## TiInS2 [P6_3/mmc], temperature: 300
self-consistent phonons (a learned potential corrected by r2SCAN, on DFT's structure as the potential relaxed it when warm) results
lowest static mode wavenumber in the superlattice at 300 K from SCPH using an r2SCAN-corrected machine-learned force field: -4 cm-1
SCPH static frequency of the lowest cell-doubling phonon at 300 K with an r2SCAN-corrected MLIP: 10 cm-1
lowest static optical phonon frequency at Γ (SCPH, r²SCAN-corrected potential, 300 K): 13 cm-1
lattice anharmonicity σ for thermal plus zero-point displacements at 300 K by SCPH with an r2SCAN-corrected machine-learning force field: 0.27
volume at 300 K from SCPH with an r2SCAN-corrected machine-learned potential: 21.74 Å3/atom
SCPH phonon free energy at 300 K using a machine-learned potential corrected to r2SCAN: -20.6 meV atom⁻¹